Calculated properties

Cu3MgLa2 (P-3m1) by r2SCAN → formation energy -0.10 eV/atom
Ni2SnAs (Pmmn) by r2SCAN → mean Bader basin volume (Ni) 12.3 Å³, mean Bader basin volume (Sn) 19.5 Å³, mean Bader basin volume (As) 17.4 Å³
C10H5IO3 (P-1) by r2SCAN+rVV10 → elastic constant (C44) 2.8 GPa, elastic constant (C55) 9.9 GPa, elastic constant (C66) 4.7 GPa, elastic constant (C14) 1.3 GPa, elastic constant (C15) 0.3 GPa, elastic constant (C16) -2.4 GPa
Ga6CuMg2 (C2/m) by r2SCAN → shear modulus 12.8 GPa, Young's modulus 36.1 GPa, Poisson ratio 0.41, density 5.64 g/cm³, hydrostatic bulk modulus 69.4 GPa, universal anisotropy index 4.8
CrCl3(0001) covered by hexagonal C(0001) by r2SCAN+rVV10 → shortest distance across 3.27 Å, interface dipole -1.02 eV
AgIrCl2F4 (C2/m) by r2SCAN → rms displacement along one axis at 0 K (Ag) 0.051 Å, rms displacement along one axis at 0 K (Ir) 0.036 Å, rms displacement along one axis at 0 K (Cl) 0.058 Å, rms displacement along one axis at 0 K (F) 0.072 Å
Cr4FeCuSe4S4 (F-43m) by r2SCAN (remark: without LO-TO splitting) → highest zone-center phonon frequency 350 cm-1
C9H6DyN3O7 (P-1) by r2SCAN+rVV10 → mean Bader charge (Dy) 2.29 e, mean Bader charge (C) 0.82 e, mean Bader charge (O) -1.27 e, mean Bader charge (N) -0.99 e, mean Bader charge (H) 0.36 e
C14H10F2O4S2 (P-1) by r2SCAN+rVV10 → electron mass (at 8° from a) 5.8 m_e, electron mass (at 20° from b) 24 m_e, electron mass (at 10° from the normal to the ab plane) 46 m_e
W4TiSi3C8 (P3m1) by SCAN (remark: doubtful: it includes the strain energy of another functional's geometry) → formation energy 0.29 eV/atom
IrAg2RbCl6 (R-3) by r2SCAN+rVV10 → field gradient Vzz (Cl) 16.6 ×10²¹ V/m², field gradient's asymmetry (Cl) 0.14, quadrupole coupling size (Cl) 32.7 MHz, highest NQR line (Cl) 16.4 MHz
ordered Sr0.5Ca0.5CdPb (P3m1) by r2SCAN → resistivity times mean free path along worst axis 252 ×10⁻¹⁶ Ω m²
PuCu2AgCl8 (P-1) by r2SCAN+U+rVV10 → site moments (Ag) 0.08 μB, site moments (Cu) 0.29 μB
BiLa2Te (I41/amd), neutral La interstitial (La_i), vs. pure elements, 32 atoms/cell by rMS-RPBEl (remark: doubtful: it includes the strain energy of another functional's geometry) → formation energy 3.68 eV
β-gallium oxide, Si-Cl pair (Si_Ga–Cl_O) by HSE06 (remark: shallow levels aren't counted) → only stable charge 2 e
Ir2BaB2 (I4/mmm) by r2SCAN → calculated band gap with spin-orbit coupling 0.00 eV